{"compound": "GaMgSiN3", "space_group": "Cc", "method": "hybrid DFT (HSE06)", "conventional cell volume [Å³]": 259.7, "number of formula units Z": 4, "volume per atom [Å³]": 10.82}
{"compound": "IrFeLaSi2", "space_group": "I-4m2", "method": "DFT (r2SCAN)", "volume of the conventional unit cell [Å³]": 170.4, "number of atoms in the cell": 10}
{"compound": "Zr2Mo4C3As3", "space_group": "C2/c", "method": "DFT (r2SCAN)", "volume of the conventional unit cell (Z = 4) [Å³]": 684.0}
{"compound": "tantalum arsenide (TaAs)", "space_group": "P6_3/mmc", "method": "PET-OMat-S (machine-learned potential)", "volume of the unit cell [Å³]": 70.14, "number of formula units Z": 2}
{"compound": "Co2BaB2O6", "space_group": "I4/mcm", "method": "PBE+U", "conventional cell volume (44 atoms) [Å³]": 634.0}
{"compound": "Cs2NbCl4I2", "space_group": "I4/mmm", "method": "r2SCAN+SOC", "unit-cell volume [Å³]": 646.5, "number of atoms in the cell": 18, "volume per atom [Å³]": 35.92}
{"compound": "BaSrHfSnO6", "space_group": "Pmmm", "method": "MACE-MPA-0 (machine-learned potential)", "unit cell volume (10 atoms) [Å³]": 143.7}
{"compound": "Al2RuTi", "space_group": "P-6m2", "method": "LAK", "cell volume V (4 atoms) [Å³]": 62.22, "volume per atom [Å³]": 15.56}
{"compound": "Ga2Ca3O6", "space_group": "I4/mmm", "method": "LAK", "unit cell volume [Å³]": 276.1, "number of formula units Z": 2}
{"compound": "O'3-sodium manganese dioxide", "method": "DFT (PBEsol)", "unit cell volume [Å³]": 86.10, "number of formula units Z": 2, "volume per atom [Å³]": 10.76}
{"compound": "InMg2SbN4", "space_group": "Pmn2_1", "method": "SevenNet-0 (machine-learned potential)", "volume of the conventional unit cell [Å³]": 231.3, "number of formula units Z": 2, "volume per atom [Å³]": 14.46}
{"compound": "TaSb", "space_group": "P2_13", "method": "DFT (PBEsol)", "unit-cell volume (Z = 4) [Å³]": 155.8, "volume per atom [Å³]": 19.47}
{"compound": "CoCu2Al4", "space_group": "Cm", "method": "DFT (r2SCAN)", "unit cell volume (Z = 2) [Å³]": 184.7}
{"compound": "AlMo6Ge", "space_group": "Pm-3", "method": "DFT (r2SCAN)", "unit-cell volume (Z = 1) [Å³]": 120.6}
{"compound": "Ce2NI3", "space_group": "C2/m", "method": "r2SCAN+rVV10", "unit-cell volume [Å³]": 788.6, "number of atoms in the cell": 24}
{"compound": "CuGe4S2Se3", "space_group": "R3m", "method": "hybrid DFT (HSE06)", "volume of the unit cell (hexagonal axes) [Å³]": 660.1, "number of atoms in the cell": 30}
{"compound": "Ag3Na2RbAs2", "space_group": "R-3m", "method": "r2SCAN+rVV10", "cell volume V (hexagonal axes, Z = 3) [Å³]": 583.2, "volume per atom [Å³]": 24.30}
{"compound": "Ni12BaB6", "space_group": "R-3m", "method": "DFT (r2SCAN)", "conventional cell volume (hexagonal axes, 57 atoms) [Å³]": 592.8}
{"compound": "Ir2Sb", "space_group": "Fm-3m", "method": "DFT (r2SCAN)", "volume of the conventional unit cell (12 atoms) [Å³]": 218.2}
{"compound": "ZnInYLa", "space_group": "F-43m", "method": "hybrid DFT (HSE06)", "unit-cell volume (Z = 4) [Å³]": 435.2, "volume per atom [Å³]": 27.20}
{"compound": "Ga4NbTa3", "space_group": "Cm", "method": "DFT (PBEsol)", "unit cell volume [Å³]": 256.2, "number of formula units Z": 2}
{"compound": "monoclinic gallium(III) sulfide", "method": "PET-OMat-S+D3(BJ) (machine-learned potential)", "cell volume [Å³]": 426.6, "number of formula units Z": 4}
{"compound": "Ag3InTiSe4", "space_group": "P-43m", "method": "DFT (r2SCAN)", "conventional cell volume [Å³]": 254.9, "number of formula units Z": 1, "volume per atom [Å³]": 28.32}
{"compound": "GaAgTeS", "space_group": "Cc", "method": "hybrid DFT (HSE06)", "unit-cell volume (16 atoms) [Å³]": 416.0}
{"compound": "InAlGaP2Sb", "space_group": "Cm", "method": "DFT (r2SCAN)", "unit cell volume [Å³]": 598.3, "number of formula units Z": 4}
{"compound": "Cu2WTi3", "space_group": "P4/mmm", "method": "r2SCAN+SOC", "unit-cell volume [Å³]": 89.38, "number of formula units Z": 1}
{"compound": "CNAS (NbAl3Ca3Si2O14)", "method": "DFT (r2SCAN)", "cell volume (23 atoms) [Å³]": 273.0, "volume per atom [Å³]": 11.87}
{"compound": "PdBa2O4", "space_group": "Cmmm", "method": "DFT (PBEsol)", "unit cell volume (14 atoms) [Å³]": 265.3}
{"compound": "lutetium chloride (LuCl3)", "space_group": "P6_3/m", "method": "DFT (PBEsol)", "cell volume V (8 atoms) [Å³]": 189.6}
{"compound": "CuAu-ordered GaAlN2", "space_group": "P-4m2", "method": "DFT (PBE)", "volume of the conventional unit cell [Å³]": 44.78, "number of atoms in the cell": 4}
{"compound": "Li3Zn2B3O8", "space_group": "Amm2", "method": "DFT (r2SCAN)", "unit cell volume [Å³]": 301.1, "number of atoms in the cell": 32}
{"compound": "Pt7Rh", "space_group": "Fm-3m", "method": "GAM", "unit-cell volume (Z = 4) [Å³]": 499.3}